r²SCAN + spin-orbit coupling predicts that hole carriers in lead fluoride PbF2 (Fm-3m) has a peak thermoelectric power factor per relaxation time at room temperature of 49 ×10¹⁰ W/(m K² s), a peak thermoelectric power factor per relaxation time at 600 K of 63 ×10¹⁰ W/(m K² s) and a peak thermoelectric power factor per relaxation time at 900 K of 68 ×10¹⁰ W/(m K² s).

rVV10 gives CCl3F3Sn (C2/m) a cell volume per atom of 22.9 Å3/atom.

r²SCAN with HSE06 band edges gives Li incorporated on the Zn sublattice (LiZn) in barium lanthanum zinc sulfide BaLa2ZnS5 (I4/mcm) (in the growth regime where the defect forms most readily) a formation energy at the VBM for charge state +1 of 0.69 eV, a formation energy at the VBM for charge state 0 of 0.89 eV and a formation energy at the VBM for charge state -1 of 1.09 eV.

r²SCAN gives intermetallic CrPd15Sn4 (P4/mmm) a 3d-projected local density of states at the Fermi level per eV per chromium atom of 1.88, a 4d-projected local density of states at the Fermi level per eV per palladium atom of 0.35, a 5s-projected local density of states at the Fermi level per eV per tin atom of 0.042 and a 5p-projected local density of states at the Fermi level per eV per tin atom of 0.18.

r²SCAN+rVV10 predicts that hexagonal WSe2(0001) with a cubic TaC(100) overlayer has a d_min (film–substrate) of 2.96 Å and a dipole potential step across the interface of -0.21 eV.

HSEsol predicts that a (100) slab of calcium cobalt manganese germanide CaCoMnGe2 (I-4m2) (slab thickness = 3.9 Å) (remark: doubtful) has a workfunction of 3.52 eV.

HSE06 gives the lithium ruthenium oxide LiRuO3 (C2/m) a N(E) within ~0.4 eV of E_F of 0.261 states/eV per atom.

r²SCAN+rVV10 gives C28H12F4N4O2S2 (P-1) a m_e* along a of 0.66 m0 and an electron mass 5° off the c-axis of 22 m0.

WC predicts that the lead manganese zinc fluoride PbMnZnF6 (P312) has a largest atomic spin magnetic moment of 4.438 Bohr magnetons, a MAE per atom (> 0 for easy axis) of -0.008 meV atom⁻¹, a magnetocrystalline anisotropy energy density (positive for an easy axis) of -0.084 MJ/m³ and an orbital moment m_orb of the most strongly magnetic element of 0.004 Bohr magnetons.

r²SCAN+rVV10 gives amorphous 85.7HfO2-14.3Nb2O5 (mol%) (remark: a learned potential made the glass) a Cahill-Pohl minimum thermal conductivity at room temperature of 0.93 W/mK, a κ_min (Cahill-Pohl, high-T limit) of 1.0 W/mK, a longitudinal speed of sound of 4.80 km s⁻¹ and a transverse speed of sound of 2.50 km s⁻¹.

r²SCAN+rVV10 predicts that Na2TlGdI6 (C2) has a m_h* (15° from c*) of 1.0 m0, a b-axis hole effective mass of 1.4 m0 and a hole band mass in a direction inclined at 15° to [100] of 2.6 m0.

r²SCAN with HSE06 band edges gives N incorporated on the O sublattice (NO) in tetragonal FLaO (P4/nmm) (in the growth regime where the defect forms most readily) a formation energy at the VBM for charge state +2 of -2.10 eV, a formation energy at the VBM for charge state 0 of 1.94 eV and a formation energy at the VBM for charge state -1 of 4.13 eV.

r²SCAN gives a (010) slab of hafnium silicide HfSi (Cmcm) (outermost layer Si, subsurface Hf) a specific surface energy of 1.83 J/m^2.

r²SCAN gives intermetallic LaPt2Al (Pnma) an unscreened plasma frequency of 3.21 eV, an rms Fermi velocity ⟨v_F²⟩^(1/2) of 3.94 ×10⁵ m/s, an electrical resistivity times electron MFP of 20.3 ×10⁻¹⁶ Ω m², a lowest free-carrier plasma energy of 2.87 eV, a maximum Drude plasma frequency of 3.62 eV and a ρλ along the most favorable axis of 16.3 ×10⁻¹⁶ Ω m².

HSE06 predicts that the potassium tantalum arsenide KTaAs2 (I-42d) (+0.8% (001) biaxial strain) has a softest optical mode frequency at q = 0 (negative if unstable) of 24.41 cm⁻¹.

r²SCAN gives the lithium iron germanide LiFe6Ge5 (R-3m) a calculated band gap of 0.00 eV.

r²SCAN+U shifted to the HSE06 gap predicts that the manganese fluoride Mn2F7 (C2/m) has a refractive index at 589 nm at 25° to the c axis of 1.78, a n (E ∥ b, λ = 589 nm) of 1.80 and a real part of the refractive index at 589 nm with the electric field 65° off the a axis of 1.94.

r²SCAN+rVV10 shifted to the HSE06 gap gives the yttrium gold selenide YAuSe2 (Pmn21) a refractive index for 589 nm light polarised parallel to the a-axis of 3.15, a n (E ∥ b, λ = 589 nm) of 3.66 and a refractive index along the c axis at 589 nm of 3.17.

r²SCAN with HSE06 band edges predicts that a Pd vacancy (VPd) in palladium phosphide PdP2 (C2/c) (remark: further charges may be stable) has an acceptor level (-/0) above E_v of 0.15 eV, an acceptor level (-/0) below E_c of 0.85 eV, a double acceptor level (2-/-) above E_v of 0.47 eV and a double acceptor level (2-/-) below E_c of 0.53 eV.

r²SCAN gives La5NO2S4 (C2/m) a static dielectric constant κ of 19.9.

r²SCAN+rVV10 gives SbTe5Y6 (C2/m) a 4d-projected local density of states at the Fermi level per eV per yttrium atom of 0.84, a 5s-projected local density of states at the Fermi level per eV per antimony atom of 0.006, a 5p-projected local density of states at the Fermi level per eV per antimony atom of 0.078, a 5s-projected local density of states at the Fermi level per eV per tellurium atom of 0.008 and a 5p-projected local density of states at the Fermi level per eV per tellurium atom of 0.076.

r²SCAN with HSE06 band edges gives Sr incorporated on the In sublattice (SrIn) in bixbyite In2O3 (Ia-3) (Wyckoff position 8a (0, 0, 0)) an unpaired electron number in the q = +2 state of 1, an unpaired electron number in the q = 0 state of 1 and an unpaired electron number in the q = -1 state of 0.00.

r²SCAN gives VMoAs4 (Cm) a cell volume per atom of 16.6 Å3/atom.

r²SCAN gives Nb3Si(PO4)6 (R3) a principal EFG component V_zz at the Si site of 0.032 ×10²¹ V/m² and an EFG asymmetry parameter η at the Si site of 0.00.